We ran HSE06 on the magnesium nickel gallium oxide MgNiGa4O8 (space group R3m, rhombohedral) and found that its calculated energy band gap is 3.28 eV.
When the rubidium yttrium protactinium telluride Rb2YPaTe4 (space group P2/m, monoclinic) is calculated with HSE06, the calculated energy band gap is 0.00 eV.
We ran HSE06 on Ca6P2NS (space group P21/c) and found that its calculated energy band gap is 0.00 eV.
When the magnesium molybdenum nitride Mg3MoN4 (space group C2/m, monoclinic) is calculated with HSE06, the calculated energy band gap is 2.91 eV.